compound; space group; theory; calculated band gap [eV]
B3 Cl7 N3 Na7; Pmm2, No. 25; DD-RSH-CAM; 7.48